Calculated properties

At the hybrid DFT (HSE06) level, Ti2Os [P-3m1] shows a lowest optical phonon at the zone centre (negative if imaginary) of 141.5 cm⁻¹. According to HSE03, ZrPtNi4 [F-43m] has a lowest optical phonon at the zone centre (negative if imaginary) of 124.3 cm⁻¹. At the PET-OMat-S (machine-learned potential) level, TaTiMn [#74] shows a lowest optical phonon at the zone centre (negative if imaginary) of 122.8 cm⁻¹. According to DFT (PBEsol), CrC [Cmcm] (on the lattice of CrB) has a lowest optical phonon at the zone centre (negative if imaginary) of -125.7 cm⁻¹.